Compound & Symmetry & Case & Method & Remark & Result \\
\hline
BaCuScTe$_{2}$Se & Cmcm & Mg atom occupying a Cu lattice site, at the defect's most favorable μ limit & r2SCAN+rVV10 with HSE06 band edges & further charges may be stable & formation energy at the VBM for charge state +1 0.14 eV; formation energy at the VBM for charge state 0 1.13 eV \\
CaP$_{2}$O$_{6}$ (calcium metaphosphate) & Cc & F atom occupying an O lattice site, Wyckoff 4a (0.16, 0.22, 0.65), at the chemical potential limit that most favors the defect & r2SCAN with HSE06 band edges & - & formation energy at the VBM for charge state +1 -2.69 eV; formation energy at the VBM for charge state 0 2.41 eV; formation energy at the VBM for charge state -1 6.18 eV \\
Cd$_{3}$BeS$_{4}$ & P$\bar{4}$3m & S self-interstitial, at the defect's most favorable μ limit & r2SCAN with HSE06 band edges & - & formation energy at the VBM for charge state +2 0.44 eV; formation energy at the VBM for charge state +1 0.75 eV; formation energy at the VBM for charge state 0 1.44 eV; formation energy at the VBM for charge state -2 5.59 eV \\
CdI2-type zirconium(IV) selenide & - & Zr self-interstitial, at the defect's most favorable μ limit & r2SCAN+rVV10 with HSE06 band edges & further charges may be stable & formation energy at the VBM for charge state +4 -3.47 eV; formation energy at the VBM for charge state +3 -2.65 eV; formation energy at the VBM for charge state +2 -1.76 eV; formation energy at the VBM for charge state +1 -0.83 eV; formation energy at the VBM for charge state 0 0.12 eV \\
Cd$_{4}$TeSe$_{3}$ & R3m & F atom occupying a Se lattice site, Wyckoff 3a (0, 0, 0.06), at the chemical potential limit that most favors the defect & r2SCAN+rVV10 with HSE06 band edges & further charges may be stable & formation energy at the VBM for charge state +1 0.62 eV; formation energy at the VBM for charge state -1 2.38 eV \\
Cd$_{2}$SnSiP$_{4}$ & I$\bar{4}$ & C atom occupying a P lattice site, at the defect's most favorable μ limit & r2SCAN with HSE06 band edges & further charges may be stable & formation energy at the VBM for charge state +3 3.25 eV; formation energy at the VBM for charge state +2 3.33 eV; formation energy at the VBM for charge state +1 3.61 eV; formation energy at the VBM for charge state 0 3.12 eV; formation energy at the VBM for charge state -1 3.27 eV \\
Zn$_{2}$TiO$_{4}$ (dizinc titanate) & P4$_{3}$22 & Pr atom occupying a Zn lattice site, Wyckoff position 4c at (0.25, 0.25, 0.62), growth conditions giving the defect its lowest formation energy & r2SCAN with HSE06 band edges & further charges may be stable & formation energy at the VBM for charge state +1 -1.42 eV; formation energy at the VBM for charge state 0 2.25 eV \\
Ho$_{2}$Si$_{4}$CN$_{6}$ & P2$_{1}$/c & O atom occupying a N lattice site, Wyckoff site 4e at 0.26, 0.53, 0.78, growth conditions giving the lowest defect formation energy & r2SCAN with HSE06 band edges & - & formation energy at the VBM for charge state +1 -2.09 eV; formation energy at the VBM for charge state -1 4.93 eV \\
sodalite-type Mg$_{4}$P$_{6}$N$_{12}$S & - & Li atom occupying a Mg lattice site, at the defect's most favorable μ limit & r2SCAN with HSE06 band edges & further charges may be stable & formation energy at the VBM for charge state 0 1.91 eV; formation energy at the VBM for charge state -1 3.38 eV \\
Th$_{2}$O(PO$_{4}$)$_{2}$ (dithorium oxide phosphate) & Cmce & F atom occupying an O lattice site, Wyckoff 4a (0, 0, 0), at the chemical potential limit that most favors the defect & r2SCAN with HSE06 band edges & further charges may be stable & formation energy at the VBM for charge state +1 -3.66 eV; formation energy at the VBM for charge state 0 2.02 eV \\
ErMoO$_{4}$Cl & C2/m & Cl vacancy, at the defect's most favorable μ limit & r2SCAN with HSE06 band edges & further charges may be stable & formation energy at the VBM for charge state +1 -1.92 eV; formation energy at the VBM for charge state 0 0.53 eV \\
CdZn$_{2}$Te$_{3}$ & Cc & Zn self-interstitial, at the defect's most favorable μ limit & r2SCAN+rVV10 with HSE06 band edges & - & formation energy at the VBM for charge state +2 -0.07 eV; formation energy at the VBM for charge state +1 1.19 eV; formation energy at the VBM for charge state 0 2.61 eV; formation energy at the VBM for charge state -1 4.98 eV; formation energy at the VBM for charge state -2 6.90 eV \\
CuMg$_{2}$AlSe$_{4}$ & I$\bar{4}$2m & Al-on-Mg antisite defect, at the defect's most favorable μ limit & r2SCAN with HSE06 band edges & further charges may be stable & formation energy at the VBM for charge state +1 -0.97 eV; formation energy at the VBM for charge state -1 4.47 eV \\
MgZn$_{7}$Se$_{8}$ & F$\bar{4}$3m & Li atom occupying a Zn lattice site, Wyckoff position 4b at (0.5, 0.5, 0.5), most favourable chemical potential limit for the defect & r2SCAN with HSE06 band edges & - & formation energy at the VBM for charge state +1 1.23 eV; formation energy at the VBM for charge state 0 1.13 eV; formation energy at the VBM for charge state -1 1.26 eV \\
Bi2Al4O9 & Pbam & Fe on Al's site, site 4e at 0 0 0.26, in the growth that favours it most & r2SCAN with HSE06 band edges & - & formation energy at the VBM for charge state -1 4.05 eV \\
theta-aluminum(III) oxide & - & Ti atom occupying an Al lattice site, 4i site, fractional coordinates 0.34, 0, 0.18, growth regime where this defect forms most readily & r2SCAN with HSE06 band edges & - & formation energy at the VBM for charge state +1 -2.98 eV; formation energy at the VBM for charge state -1 6.64 eV; formation energy at the VBM for charge state -2 13.96 eV \\
Sr$_{2}$CaTi$_{3}$O$_{9}$ & Pm & O vacancy, Wyckoff position 1b at (0.57, 0.5, 0.98), most favourable chemical potential limit for the defect & r2SCAN with HSE06 band edges & further charges may be stable & formation energy at the VBM for charge state +2 -6.73 eV \\
MgAl$_{2}$S$_{4}$ (magnesium thioaluminate) & Pnma & Al-on-Mg antisite defect, at the defect's most favorable μ limit & r2SCAN with HSE06 band edges & further charges may be stable & formation energy at the VBM for charge state +1 -2.28 eV \\
MgCdTeSe & R3m & In atom occupying a Cd lattice site, at the defect's most favorable μ limit & r2SCAN+rVV10 with HSE06 band edges & - & formation energy at the VBM for charge state +1 -0.81 eV; formation energy at the VBM for charge state -1 2.56 eV \\
4H-carborundum & P6$_{3}$mc & Ni interstitial defect, at the defect's most favorable μ limit & r2SCAN with HSE06 band edges & further charges may be stable & formation energy at the VBM for charge state +2 3.29 eV; formation energy at the VBM for charge state +1 3.59 eV; formation energy at the VBM for charge state 0 4.29 eV \\
Cu2HgSnTe2Se2 & #5 & V_{Te}, under the most favorable growth conditions for the defect & r2SCAN+rVV10 with HSE06 band edges & further charges may be stable & formation energy at the VBM for charge state 0 1.27 eV \\
Sn$_{2}$O(CN$_{2}$) (tin(II) oxide carbodiimide) & Pccn & Mn atom occupying a Sn lattice site, assuming phase equilibrium with the bulk decomposition products & r2SCAN with HSE06 band edges & - & formation energy at the VBM for charge state -1 2.44 eV \\
BiSnSbO$_{6}$ & P312 & N atom occupying an O lattice site, at the defect's most favorable μ limit & r2SCAN with HSE06 band edges & - & formation energy at the VBM for charge state 0 3.33 eV; formation energy at the VBM for charge state -1 4.53 eV \\
beta-Ca$_{3}$Al$_{2}$N$_{4}$ & - & C atom occupying a N lattice site, Wyckoff position 8f (0.12, 0.32, 0.02), at the chemical potential limit most favorable to the defect & r2SCAN with HSE06 band edges & - & formation energy at the VBM for charge state 0 1.83 eV; formation energy at the VBM for charge state -1 3.32 eV \\
SiAs$_{4}$Se$_{8}$ & F$\bar{4}$3m & Sn atom occupying an As lattice site, at the defect's most favorable μ limit & r2SCAN+rVV10 with HSE06 band edges & - & formation energy at the VBM for charge state +1 -0.15 eV; formation energy at the VBM for charge state 0 0.42 eV; formation energy at the VBM for charge state -1 1.13 eV \\
wurtzite-stannite CZGeS & Pmn2$_{1}$ & Zn vacancy, at the defect's most favorable μ limit & r2SCAN with HSE06 band edges & further charges may be stable & formation energy at the VBM for charge state -2 2.51 eV \\
CaGa$_{2}$S$_{4}$ (calcium gallium sulfide) & Fddd & Ga self-interstitial, at the defect's most favorable μ limit & r2SCAN with HSE06 band edges & - & formation energy at the VBM for charge state +3 -1.98 eV; formation energy at the VBM for charge state +2 -1.00 eV; formation energy at the VBM for charge state +1 -0.40 eV; formation energy at the VBM for charge state 0 2.86 eV; formation energy at the VBM for charge state -1 5.51 eV \\
CdZnTe$_{2}$ & P$\bar{4}$m2 & Te self-interstitial, at the defect's most favorable μ limit & r2SCAN+rVV10 with HSE06 band edges & - & formation energy at the VBM for charge state +2 1.59 eV; formation energy at the VBM for charge state +1 1.54 eV; formation energy at the VBM for charge state 0 1.78 eV; formation energy at the VBM for charge state -1 3.87 eV; formation energy at the VBM for charge state -2 6.01 eV \\
MoFe$_{2}$P$_{12}$ & Pbcn & N atom occupying a P lattice site, position 8d, fractional coordinates 0.17, 0.02, 0.8, growth limit with the lowest E$_{form}$ for this defect & r2SCAN with HSE06 band edges & - & formation energy at the VBM for charge state 0 2.54 eV \\
ErBi2O4Cl & P4/mmm & Bi vacancy, in the growth that favours it most & r2SCAN with HSE06 band edges & further charges may be stable & formation energy at the VBM for charge state +3 2.23 eV; formation energy at the VBM for charge state +2 2.33 eV; formation energy at the VBM for charge state +1 3.10 eV; formation energy at the VBM for charge state 0 4.21 eV; formation energy at the VBM for charge state -1 5.61 eV; formation energy at the VBM for charge state -2 6.32 eV \\
Ba$_{4}$SrO$_{5}$ & I4/m & Pr atom occupying a Sr lattice site, at the defect's most favorable μ limit & r2SCAN with HSE06 band edges & - & formation energy at the VBM for charge state +1 -3.58 eV; formation energy at the VBM for charge state 0 -0.09 eV \\
Tl2SiS3 & P-1 & Si on S's site, site 2i at 0.48 0.75 1.0, in the growth that favours it most & r2SCAN+rVV10 with HSE06 band edges & - & formation energy at the VBM for charge state +2 0.89 eV; formation energy at the VBM for charge state +1 1.74 eV; formation energy at the VBM for charge state 0 2.32 eV; formation energy at the VBM for charge state -1 3.75 eV; formation energy at the VBM for charge state -2 5.51 eV \\